Computed values

Calculations on MAX-phase Ti2GaN(0001) on a rhombohedral NdAlO3(10-11) substrate with r²SCAN+rVV10 (remark: this method failed a lab check: work of separation) yield a work of separation of 1.91 J/m².

With r²SCAN+rVV10, we obtain for trigonal MgI2(0001) on a cubic Ge(111) substrate a work of separation of 0.404 J/m², a shortest distance across of 3.78 Å and an interface dipole of -0.437 eV.

With r²SCAN+rVV10, we obtain for P42/mnm SnO2(100) on R-3 CaSnO3(10-14), fit 2 a work of separation of 2.10 J/m², a shortest distance across of 2.01 Å and an interface dipole of 0.886 eV.

With r²SCAN+rVV10, we obtain for CsCl-type YbPd(110) on a trigonal La2O2Se(01-11) substrate (remark: this method failed a lab check: work of separation) a work of separation of 1.08 J/m².

With r²SCAN+rVV10, we obtain for hexagonal La(0001) on an orthorhombic Ca2SnO4(010) substrate (remark: this method failed a lab check: work of separation) a work of separation of 3.66 J/m².

With r²SCAN+rVV10, we obtain for tetragonal SnO2(100) on a monoclinic Na5NpO6(010) substrate a work of separation of 1.40 J/m², a shortest distance across of 2.22 Å and an interface dipole of 4.48 eV.

Calculations on cubic GeTe(100) on a hexagonal MoSe2(0001) substrate with r²SCAN+rVV10 yield a work of separation of 0.384 J/m², a shortest distance across of 3.69 Å and an interface dipole of -0.178 eV.

Calculations on Fm-3m Au(111) on P63/mmc Pt2B(0001) with r²SCAN+rVV10 yield a work of separation of 3.30 J/m², a shortest distance across of 2.88 Å and a contact potential of -0.204 eV.

Calculations on Cd(0001) on MoC(10−10) (tungsten carbide structure) with r²SCAN+rVV10 yield a work of separation of 1.59 J/m², a work of adhesion (at most twice the metal's surface energy) of 0.919 J/m², a contact angle of 0 degrees and a spacing of 2.40 Å.

Calculations on tetragonal InGaP2(112) [zincblende (110)] on a cubic AlP(110) substrate with r²SCAN+rVV10 yield a work of separation of 2.10 J/m², a shortest distance across of 2.35 Å and an interface dipole of -0.0664 eV.

With r²SCAN+rVV10, we obtain for monoclinic LaVO4(010) on a tetragonal AlInP2(112) [zincblende (110)] substrate a work of separation of 1.04 J/m², a shortest distance across of 1.83 Å and an interface dipole of -0.93 eV.

With r²SCAN+rVV10, we obtain for tetragonal FeNi(101) on an orthorhombic GeS(100) substrate (remark: this method failed a lab check: work of separation) a work of separation of 1.44 J/m².

Calculations on fluorite CaF2(110) on a tetragonal Ga2AsP(100) [zincblende (110)] substrate with r²SCAN+rVV10 yield a work of separation of 0.872 J/m², a shortest distance across of 2.03 Å and an interface dipole of -2.10 eV.

Calculations on cubic TbNiSb(110) on a half-Heusler YPtSb(110) substrate with r²SCAN+rVV10 yield a work of separation of 2.97 J/m², a shortest distance across of 2.71 Å and an interface dipole of -0.28 eV.

Calculations on hexagonal Zn(0001) on a cubic ZnSe(110) substrate with r²SCAN+rVV10 (remark: this method failed a lab check: work of separation) yield a work of separation of 0.318 J/m².

With r²SCAN+rVV10, we obtain for orthorhombic Rb2S5(001) on a cubic ZnSe(110) substrate a work of separation of 0.261 J/m², a shortest distance across of 2.40 Å and an interface dipole of -0.897 eV.

Calculations on orthorhombic GeSe(001) on a rhombohedral KLaO2(10-14) substrate with r²SCAN+rVV10 yield a work of separation of 0.68 J/m², a shortest distance across of 1.85 Å and an interface dipole of 2.57 eV.

With r²SCAN+rVV10, we obtain for fluorite-type NiSi2(110) on a γ-Sr2GeSe4(100) substrate (remark: this method failed a lab check: work of separation) a work of separation of 0.618 J/m².

Calculations on cubic SnF3(111) on a cuprite Cu2O(111) substrate with r²SCAN+rVV10 yield a work of separation of 0.65 J/m², a shortest distance across of 1.94 Å and an interface dipole of -0.31 eV.

Calculations on hexagonal Mg(0001) on a fcc Co(111) substrate with r²SCAN+rVV10 yield a work of separation of 2.71 J/m², a shortest distance across of 2.50 Å and a contact potential of -1.30 eV.

With r²SCAN+rVV10, we obtain for orthorhombic LaYO3(110) on a hexagonal MoSe2(0001) substrate a work of separation of 0.363 J/m², a shortest distance across of 3.15 Å and an interface dipole of -0.795 eV.

With r²SCAN+rVV10, we obtain for Pm-3m TbHg(100) on P63/mmc Ru(10-11), fit 2 a work of separation of 4.19 J/m², a shortest distance across of 2.62 Å and a contact potential of -1.71 eV.

Calculations on α-Pt2Si(101) on a cubic AlP(110) substrate with r²SCAN+rVV10 (remark: this method failed a lab check: work of separation) yield a work of separation of 1.72 J/m².

Calculations on D03 Fe3Si(111) on a cubic BaSe(100) substrate with r²SCAN+rVV10 (remark: this method failed a lab check: work of separation) yield a work of separation of 1.02 J/m².